Zr10AlGaSn6 in P-31m, no. 162 / r2SCAN meta-GGA / unit cell volume 386.8 Å³ / number of formula units Z 1 / volume per atom 21.49 Å³
LiHg2TlTe2Se2 in C2, no. 5 / HSE06 hybrid DFT / volume of the conventional unit cell 501.6 Å³ / number of atoms in the cell 16
Zn4SiGeO8 in C2/m, no. 12 / r2SCAN meta-GGA / unit cell volume (28 atoms) 283.9 Å³ / volume per atom 10.14 Å³
La2Hg3 in I4/mmm, no. 139 / r2SCAN meta-GGA / cell volume V (Z = 2) 281.4 Å³
Ti3AlGe2 in P6_3/mmc, no. 194 / PET-MAD-S 1.6 (machine-learned potential) / cell volume V 211.8 Å³ / number of formula units Z 2
Rb2Si5O11 in C2, no. 5 / r2SCAN+rVV10 / cell volume 600.5 Å³ / number of atoms in the cell 36 / volume per atom 16.68 Å³
Hf4IrZn3 in Pmmm, no. 47 / r2SCAN meta-GGA / volume of the unit cell 140.7 Å³ / number of formula units Z 1
RbScTe2 in R-3m, no. 166 / r2SCAN+rVV10 / conventional cell volume (hexagonal axes, 12 atoms) 405.1 Å³ / volume per atom 33.76 Å³
BaPdSb in P-6m2, no. 187 / r2SCAN-L / unit cell volume (Z = 1) 90.61 Å³
CuCo4GaO8 in F-43m, no. 216 / r2SCAN meta-GGA / unit-cell volume (Z = 4) 519.7 Å³ / volume per atom 9.280 Å³
InSiO3 in C2/c, no. 15 / r2SCAN meta-GGA / volume of the conventional unit cell (40 atoms) 509.6 Å³
Ca3Zr3Sn2C2 in P-4m2, no. 115 / GGA-PBEsol / conventional cell volume (10 atoms) 205.5 Å³
AgLi3 in Fm-3m, no. 225 / GGA-PBE / unit-cell volume (Z = 4) 267.9 Å³
K2PdH4 in I4/mmm / r2SCAN meta-GGA / unit cell volume (Z = 2) 259.0 Å³
Li2O in Pn-3m, no. 224 / GGA-PBE / unit cell volume 75.29 Å³ / number of formula units Z 2
Si4C3Ge in Pmm2, no. 25 / LAK / unit cell volume 99.92 Å³ / number of atoms in the cell 8 / volume per atom 12.49 Å³
Nb3RuMo4 in P4/mmm, no. 123 / r2SCAN+SOC / volume of the conventional unit cell 129.9 Å³ / number of atoms in the cell 8
ZnV4GaC2 in P-6m2, no. 187 / r2SCAN meta-GGA / volume of the conventional unit cell (8 atoms) 94.50 Å³
Ca3Zn in Cmcm, no. 63 / r2SCAN meta-GGA / cell volume V 548.2 Å³ / number of formula units Z 4
BiNi2GaO6 in R3 / MACE-MPA-0 (machine-learned potential) / unit cell volume (hexagonal axes, Z = 3) 336.8 Å³
Ba3RhZn3 in Cmcm, no. 63 / r2SCAN meta-GGA / unit cell volume (Z = 4) 912.5 Å³ / volume per atom 32.59 Å³
TiNbGe2Si2 in F222 / r2SCAN+SOC / unit-cell volume (24 atoms) 363.3 Å³
Y2FeNiSi4 in Amm2, no. 38 / r2SCAN meta-GGA / conventional cell volume 262.7 Å³ / number of atoms in the cell 16
Cs2AgGaF6 in Fm-3m, no. 225 / GGA-PBE / unit cell volume (Z = 4) 726.2 Å³
AlNi in Cmmm, no. 65 / GGA-PBEsol / unit cell volume 164.3 Å³ / number of atoms in the cell 12
HfTi5Ga4 in P4/m, no. 83 / GGA-PBEsol / volume of the conventional unit cell 163.4 Å³ / number of atoms in the cell 10
violarite (FeNi2S4) in Fd-3m / CHGNet 0.3.0 (machine-learned potential) / cell volume V 824.7 Å³ / number of atoms in the cell 56
HgZn2S2Te in P3m1, no. 156 / r2SCAN meta-GGA / unit cell volume 293.3 Å³ / number of formula units Z 2
Ba2LaTaO6 in C2/m, no. 12 / GGA-PBE / volume of the unit cell (20 atoms) 328.8 Å³
Cd2SSe in P-4m2, no. 115 / HSE06 hybrid DFT / cell volume (8 atoms) 217.5 Å³
BaMn2Ru4O11 in P6_3mc, no. 186 / r2SCAN meta-GGA / cell volume V (36 atoms) 407.9 Å³
RbIrBiO6 in P312, no. 149 / r2SCAN meta-GGA / unit-cell volume 162.3 Å³ / number of formula units Z 1 / volume per atom 18.03 Å³